DFT results

Calculations on BaAgIn$_{4}$ (space group Cmcm, orthorhombic) with r²SCAN yield an imaginary part of the dielectric constant due to interband transitions at 0.5 eV of 111, an imaginary part of the dielectric constant due to interband transitions at 0.75 eV of 77, an imaginary part of the dielectric constant due to interband transitions at 1 eV of 61, an imaginary part of the dielectric constant due to interband transitions at 1.25 eV of 46, an imaginary part of the dielectric constant due to interband transitions at 1.5 eV of 31 and an imaginary part of the dielectric constant due to interband transitions at 2 eV of 17.

Calculations on NdIr$_{4}$B$_{4}$ (space group P4$_{2}$/n, tetragonal) with r²SCAN yield an imaginary part of the dielectric constant due to interband transitions at 3 eV of 14 and an imaginary part of the dielectric constant due to interband transitions at 5 eV of 10.

Calculations on rock-salt LaP (space group Fm-3m) with r2SCAN+rVV10 yield an imaginary part of the dielectric constant due to interband transitions at 3 eV of 7.4 and an imaginary part of the dielectric constant due to interband transitions at 5 eV of 6.7.

Calculations on Ca$_{3}$Zn$_{8}$In$_{3}$ (space group Immm, orthorhombic) with r²SCAN yield an imaginary part of the dielectric constant due to interband transitions at 0.5 eV of 106, an imaginary part of the dielectric constant due to interband transitions at 0.75 eV of 67, an imaginary part of the dielectric constant due to interband transitions at 1 eV of 46, an imaginary part of the dielectric constant due to interband transitions at 1.25 eV of 39, an imaginary part of the dielectric constant due to interband transitions at 1.5 eV of 32 and an imaginary part of the dielectric constant due to interband transitions at 2 eV of 23.